DFT results

We ran r2SCAN on NaScS2 in #194 and found that its unit cell volume (Z = 2) is 162.6 Å³. We ran PET-MAD-S 1.6 (machine-learned potential) on Th2Ag in I4/mcm and found that its unit cell volume (12 atoms) is 335.0 Å³. When LaIrSi in #198 is calculated with r2SCAN, the unit cell volume (Z = 4) is 263.4 Å³ and the volume per atom is 21.95 Å³. We ran r2SCAN on La2Ir2O in #227 and found that its unit cell volume is 2256 Å³ and its number of atoms in the cell is 120.